Calculated properties

With DFT-r2SCAN, we obtain for a dilute Mo impurity in Y<sub>8</sub>Si<sub>11</sub> [Imm2] (remark: it replaces Si) a solution energy referenced to the solute chemical potential at saturation of 1.62 eV and a solute misfit volume of 1.1 Å³ per solute atom.

Calculations on free carriers (electrons) in Cs<sub>3</sub>BAs<sub>2</sub> [C2/c] with r²SCAN + SOC yield a maximum power factor per unit relaxation time (PF/τ) at 300 K of 10 ×10¹⁰ W/(m K² s), a maximum power factor per unit relaxation time (PF/τ) at 600 K of 25 ×10¹⁰ W/(m K² s) and a maximum power factor per unit relaxation time (PF/τ) at 900 K of 33 ×10¹⁰ W/(m K² s).

With DFT-PBEsol, we obtain for MnVF<sub>6</sub> [R-3] a lowest optical-branch frequency at the BZ center (negative for an imaginary mode) of 103.2 cm⁻¹.

Calculations on free carriers (electrons) in Al<sub>2</sub>Ge<sub>2</sub>O<sub>7</sub> [P2<sub>1</sub>/c] with HSE06 + SOC yield a thermopower at 300 K for a doping level of 1e+18 cm⁻³ of -373 uV/K, a thermopower at 300 K for a doping level of 1e+19 cm⁻³ of -186 uV/K and a thermopower at 300 K for a doping level of 1e+20 cm⁻³ of -54 uV/K.

With DFT-r2SCAN, we obtain for Zr<sub>2</sub>MnRh [P4/mmm] a shear modulus of 43.3 GPa, an elastic modulus of 116 GPa, a Poisson's ratio (μ) of 0.33, a ρ of 7.88 g cm⁻³, a bulk modulus of 116 GPa and a Ranganathan–Ostoja-Starzewski anisotropy index of 0.45.

With DFT-r2SCAN, we obtain for Mg3RuAg2In3 [P-62m] a density of states at the Fermi energy of 0.42 per eV per atom.

With DFT-HSE06, we obtain for Cl on O's site in Ga3AlO6 [R-3] (site 18f at 0.01 0.7 0.12) a (+1/0) donor level above the valence band of 5.27 eV and a (+1/0) donor level below the conduction band of 0.02 eV.

Calculations on BaPdAg2In4 [R-3m] with DFT-r2SCAN yield an incompressibility of 55 GPa.